Formula & Space group & Functional & Density [g/cm3] & Decomposition energy (negative if stable) [meV atom⁻¹] & Cohesive energy Ec [eV atom⁻¹] & DOS at the Fermi level [per eV per atom] \\
\hline
TiCuSiAs & P4/nmm & r²SCAN+rVV10 & 6.17 & 37 & 4.76 & 0.24 \\